DFT results

tetragonal MoNi9Ge2 (P4/mmm) was studied in r2SCAN, where its free-carrier plasma frequency equals 2.52 eV, its rms Fermi velocity ⟨v_F²⟩^(1/2) equals 1.86 ×10⁵ m/s, its bulk resistivity × electron mean free path equals 15.9 ×10⁻¹⁶ Ω m², its lowest free-carrier plasma energy equals 1.71 eV, its highest plasma frequency ω_p in any direction equals 2.84 eV and its best-axis ρλ equals 12.8 ×10⁻¹⁶ Ω m².

Within r2SCAN, tetragonal Mn5FeCo4 (P4/mmm) is found to have a free-carrier plasma frequency of 3.21 eV, an rms Fermi velocity ⟨v_F²⟩^(1/2) of 2.63 ×10⁵ m/s, a bulk resistivity × electron mean free path of 14.9 ×10⁻¹⁶ Ω m², a lowest free-carrier plasma energy of 2.73 eV, a highest plasma frequency ω_p in any direction of 3.42 eV and a best-axis ρλ of 12.7 ×10⁻¹⁶ Ω m².

MnFe6B2 (Immm) was studied in r2SCAN, where its free-carrier plasma frequency equals 2.62 eV, its rms Fermi velocity ⟨v_F²⟩^(1/2) equals 2.36 ×10⁵ m/s, its bulk resistivity × electron mean free path equals 20.2 ×10⁻¹⁶ Ω m², its lowest free-carrier plasma energy equals 2.34 eV, its highest plasma frequency ω_p in any direction equals 2.80 eV and its best-axis ρλ equals 16.8 ×10⁻¹⁶ Ω m².

VPd9Cu2 (P4/mmm) was studied in r2SCAN, where its free-carrier plasma frequency equals 3.52 eV, its rms Fermi velocity ⟨v_F²⟩^(1/2) equals 2.54 ×10⁵ m/s, its bulk resistivity × electron mean free path equals 11.9 ×10⁻¹⁶ Ω m², its lowest free-carrier plasma energy equals 2.72 eV, its highest plasma frequency ω_p in any direction equals 3.86 eV and its best-axis ρλ equals 10.0 ×10⁻¹⁶ Ω m².

Within r2SCAN, hexagonal Sc6CoAs2 (P-62m) is found to have a free-carrier plasma frequency of 2.06 eV, an rms Fermi velocity ⟨v_F²⟩^(1/2) of 2.42 ×10⁵ m/s, a bulk resistivity × electron mean free path of 30.4 ×10⁻¹⁶ Ω m², a lowest free-carrier plasma energy of 1.41 eV, a highest plasma frequency ω_p in any direction of 2.96 eV and a best-axis ρλ of 15.6 ×10⁻¹⁶ Ω m².

Within r2SCAN, orthorhombic La6Pd2Al (Immm) is found to have a free-carrier plasma frequency of 2.12 eV, an rms Fermi velocity ⟨v_F²⟩^(1/2) of 2.44 ×10⁵ m/s, a bulk resistivity × electron mean free path of 28.7 ×10⁻¹⁶ Ω m², a lowest free-carrier plasma energy of 1.98 eV, a highest plasma frequency ω_p in any direction of 2.22 eV and a best-axis ρλ of 26.8 ×10⁻¹⁶ Ω m².

Within r2SCAN, tetragonal Ba2Ag3ZnAl4 (P-4m2) is found to have a free-carrier plasma frequency of 4.46 eV, an rms Fermi velocity ⟨v_F²⟩^(1/2) of 5.34 ×10⁵ m/s, a bulk resistivity × electron mean free path of 14.3 ×10⁻¹⁶ Ω m², a lowest free-carrier plasma energy of 3.74 eV, a highest plasma frequency ω_p in any direction of 4.78 eV and a best-axis ρλ of 11.7 ×10⁻¹⁶ Ω m².

Within r2SCAN, trigonal Rh2PtGa3 (P-3m1) is found to have a free-carrier plasma frequency of 5.05 eV, an rms Fermi velocity ⟨v_F²⟩^(1/2) of 4.12 ×10⁵ m/s, a bulk resistivity × electron mean free path of 11.2 ×10⁻¹⁶ Ω m², a lowest free-carrier plasma energy of 4.82 eV, a highest plasma frequency ω_p in any direction of 5.16 eV and a best-axis ρλ of 10.8 ×10⁻¹⁶ Ω m².